Calculated properties

Formula	Symmetry	Method	Result
orthorhombic RbNb₄Br₁₁	Pmma	r2SCAN+rVV10	effective mass of electrons 2.60 m0
MgPtZnIn	F-43m	r²SCAN	lowest ω_opt(Γ) (< 0 if imaginary) 73.77 cm⁻¹